| Formula | Symmetry | Method | Result |
|---|---|---|---|
| BiLaRb2Te2S2 | P2/m | LDA | ΔH_f -1.2 eV atom⁻¹ |
| C13H19BO3 | P-1 | r2SCAN+rVV10 shifted to the HSE06 gap | direct-transition absorption onset at α = 1 × 10⁴ cm⁻¹ 5.05 eV; calculated absorption threshold measured from the band-gap energy 0.04 eV; direct-transition absorption onset at α = 10 × 10⁴ cm⁻¹ 5.07 eV; α_dir(589 nm) 0.00 per μm; ideal PCE at 0.5 μm absorber thickness (direct transitions only) 0.0 % |
| La8O8Te3Se | P4/mmm | r2SCAN | static dielectric constant ε_0 24 |
| ReCaN3 | C2/c | r2SCAN + SOC | spin-splitting energy ΔE (VB) 0.00 meV; valence-band spin-splitting coefficient α 0.00 eV Å; energy separation of the spin-split conduction bands 0.00 meV; conduction-band spin-splitting coefficient α 0.00 eV Å |